First-principles data

According to r2SCAN+rVV10 with HSE06 band edges, O on the N site in C4H6N8S2 in P21/c, no. 14 (atomic position 4e: 0.07, 0.72, 0.49) has a N_unpaired (q = +1) of 0.00, a N_unpaired (q = 0) of 1 and a N_unpaired (q = -1) of 0.00.

According to r2SCAN with HSE06 band edges, a missing Mg atom in magnesium sulphate in Pnma, no. 62 has a N_unpaired (q = -1) of 1 and a N_unpaired (q = -2) of 0.00.

According to r2SCAN with HSE06 band edges, In vacancy in In6WO12 in R-3 has a N_unpaired (q = +3) of 0.00, a N_unpaired (q = +2) of 1, a N_unpaired (q = +1) of 2, a N_unpaired (q = 0) of 1, a N_unpaired (q = -1) of 0.00 and a N_unpaired (q = -3) of 0.00.

According to r2SCAN+rVV10 with HSE06 band edges, Br on Se's site in β-GaSe in P63/mmc has a N_unpaired (q = +1) of 0.00, a N_unpaired (q = 0) of 1 and a N_unpaired (q = -1) of 0.00.

At the r2SCAN with HSE06 band edges level, Zn on K's site in K2Zn(H2P2O7)2·2H2O in P-1 shows a N_unpaired (q = +1) of 0.00, a N_unpaired (q = 0) of 1 and a N_unpaired (q = -1) of 0.00.

According to r2SCAN+rVV10 with HSE06 band edges, a missing H atom in C12H12CdCl2N2O2 in P-1, no. 2 (2i site at (0.08, 0.91, 0.7)) has a N_unpaired (q = +1) of 0.00, a N_unpaired (q = 0) of 1 and a N_unpaired (q = -1) of 0.00.

At the r2SCAN with HSE06 band edges level, a missing P atom in chalcopyrite BeSnP2 shows a N_unpaired (q = +1) of 0.00, a N_unpaired (q = 0) of 1 and a N_unpaired (q = -1) of 0.00.

At the r2SCAN with HSE06 band edges level, C on the N site in BaSi6ON8 in Imm2, no. 44 (crystallographic site 4d, (x, y, z) = (0, 0.31, 0.81)) (remark: further charges may be stable) shows a N_unpaired (q = 0) of 1 and a N_unpaired (q = -1) of 0.00.

At the r2SCAN with HSE06 band edges level, Ba vacancy in Ba2VN3 in Cmce (site 8f at 0 0.06 0.15) (remark: further charges may be stable) shows a N_unpaired (q = -1) of 1 and a N_unpaired (q = -2) of 0.00.

At the r2SCAN with HSE06 band edges level, Ba on the K site in B1 potassium hydride (remark: further charges may be stable) shows a N_unpaired (q = +1) of 0.00 and a N_unpaired (q = 0) of 1.

According to r2SCAN+rVV10 with HSE06 band edges, Mg on the In site in BiIn2GaS6 in P21/m, no. 11 (atomic position 2e: 0.24, 0.25, 0.78) (remark: further charges may be stable) has a N_unpaired (q = 0) of 1 and a N_unpaired (q = -1) of 0.00.

At the r2SCAN with HSE06 band edges level, Ag on Cd's site in Na6CdCl8 in Fm-3m (remark: further charges may be stable) shows a N_unpaired (q = +1) of 2, a N_unpaired (q = 0) of 1 and a N_unpaired (q = -1) of 0.00.

According to r2SCAN with HSE06 band edges, a missing O atom in ScInO3 in R-3, no. 148 (remark: further charges may be stable) has a N_unpaired (q = +2) of 0.00, a N_unpaired (q = +1) of 1 and a N_unpaired (q = 0) of 0.00.

According to r2SCAN with HSE06 band edges, Sr on Ag's site in BaAgSeF in P4/nmm (remark: further charges may be stable) has a N_unpaired (q = +1) of 0.00 and a N_unpaired (q = 0) of 1.

At the r2SCAN with HSE06 band edges level, a missing Si atom in Na2MgSi5O12 clinopyroxene (crystallographic site 2f, (x, y, z) = (0.5, 0.85, 0.25)) shows a N_unpaired (q = -3) of 1 and a N_unpaired (q = -4) of 0.00.

According to r2SCAN with HSE06 band edges, N on the Sb site in half-Heusler TmPtSb (remark: further charges may be stable) has a N_unpaired (q = -1) of 1 and a N_unpaired (q = -2) of 0.00.

According to r2SCAN with HSE06 band edges, Cl on O's site in AlVO4 in C2/m (site 4i at 0.14 0 0.01) (remark: further charges may be stable) has a N_unpaired (q = +1) of 0.00 and a N_unpaired (q = 0) of 1.

According to r2SCAN+rVV10 with HSE06 band edges, In vacancy in InSb2S4Cl in C2/m (remark: further charges may be stable) has a N_unpaired (q = +3) of 0.00, a N_unpaired (q = +2) of 1, a N_unpaired (q = +1) of 0.00 and a N_unpaired (q = -3) of 0.00.

At the r2SCAN with HSE06 band edges level, Mg on Al's site in CuZn2AlS4 in I-42m (remark: further charges may be stable) shows a N_unpaired (q = 0) of 1 and a N_unpaired (q = -1) of 0.00.

At the r2SCAN with HSE06 band edges level, a W interstitial in silicon shows a N_unpaired (q = +1) of 1 and a N_unpaired (q = 0) of 0.00.

At the r2SCAN with HSE06 band edges level, a missing Fe atom in orthorhombic iron diselenide (remark: further charges may be stable) shows a N_unpaired (q = 0) of 2, a N_unpaired (q = -1) of 1 and a N_unpaired (q = -2) of 0.00.

At the r2SCAN with HSE06 band edges level, S on Zn's site in Zn4Se3S in P-43m shows a N_unpaired (q = +2) of 0.00, a N_unpaired (q = +1) of 1, a N_unpaired (q = 0) of 0.00, a N_unpaired (q = -1) of 1 and a N_unpaired (q = -2) of 0.00.

According to r2SCAN with HSE06 band edges, Sc vacancy in orthorhombic LaScO3 in Pnma has a N_unpaired (q = +3) of 0.00, a N_unpaired (q = +2) of 1, a N_unpaired (q = +1) of 0.00 and a N_unpaired (q = -3) of 0.00.

At the r2SCAN with HSE06 band edges level, N on the Te site in yttrium oxytelluride in I4/mmm, no. 139 shows a N_unpaired (q = +1) of 0.00, a N_unpaired (q = 0) of 1 and a N_unpaired (q = -1) of 0.00.